Formula, Symmetry, Method, Result
Cd₃Zn₇Cl₁₆, "P1̄, no. 2", r²SCAN+rVV10, unit cell volume 1257 Å³; number of atoms in the cell 52; volume per atom 24.17 Å³
KSrRh₄B₄, "P4/mmm, no. 123", GGA-PBEsol, unit cell volume 166.1 Å³; number of atoms in the cell 10
Ge₂N₂S, "I4/mmm, no. 139", PET-OMAD-S (machine-learned potential), unit cell volume 156.8 Å³; number of atoms in the cell 10
Y₄Ag₄Se₃STe₄, "Pm, no. 6", r²SCAN+D3(BJ), unit cell volume (16 atoms) 422.6 Å³
Ta₂Se₃, "P2₁/m, no. 11", PET-OMAD-S (machine-learned potential), unit cell volume 193.8 Å³; number of formula units Z 2
ThTeO₅, "Immm, no. 71", r²SCAN, unit cell volume (14 atoms) 208.7 Å³; volume per atom 14.91 Å³
ZrSn₂Se₆, "R3̄, no. 148", rVV10, "unit cell volume (hexagonal axes, 27 atoms) 728.7 Å³; volume per atom 26.99 Å³"
LaNiRuP₂, "I4̄m2, no. 119", r²SCAN, unit cell volume 171.2 Å³; number of atoms in the cell 10